We ran DFT-PBEsol on VAu4 (C2/m) (+2.4% shear strain between [010] and [100]) and found that its net magnetic moment μ is 0.00 Bohr magnetons per atom. In experiments on unstrained VAu4 (I4/m), the saturation moment per atom is 0.2 μB (0 K, approximate value, ordered alloy).
We ran DFT-r2SCAN on intermetallic Sc2Co3Ir (P63/mmc) and found that its net magnetic moment μ is 0.00 Bohr magnetons per atom.
When BaAgCuBr5 (C2/c) is calculated with r2SCAN+U+rVV10, the net magnetic moment μ is 0.00 Bohr magnetons per atom.
When Nd5Ge3C (P63/mcm) is calculated with DFT-r2SCAN (remark: 4f moments left out), the net magnetic moment μ is 0.00 Bohr magnetons per atom.
We ran DFT-r2SCAN on MnY6Si2S14 (P3) and found that its net magnetic moment μ is 0.00 Bohr magnetons per atom.
When CsTlO2 (P63/mmc) is calculated with DFT-r2SCAN, the net magnetic moment μ is 0.00 Bohr magnetons per atom.
When Ca2Pd2Sb (calcium palladium antimonide) (C2/c) is calculated with DFT-r2SCAN, the net magnetic moment μ is 0.00 Bohr magnetons per atom.
We ran r2SCAN+U on AgMnF4 (P21/c) and found that its net magnetic moment μ is 0.67 Bohr magnetons per atom.
We ran DFT-r2SCAN on Ru2TaGe (ruthenium tantalum germanide) (I4/mmm) and found that its net magnetic moment μ is 0.23 Bohr magnetons per atom.
When a sheet of InSnCrF6 (P3) (2 layers) is calculated with r2SCAN+rVV10 (remark: doubtful), the net magnetic moment μ is 0.33 Bohr magnetons per atom.
We ran r2SCAN+rVV10 on Na2UTi2Te6 (C2/m) and found that its net magnetic moment μ is 0.36 Bohr magnetons per atom.
We ran DFT-r2SCAN on Ba2AgB2O6 (C2/m) and found that its net magnetic moment μ is 0.00 Bohr magnetons per atom.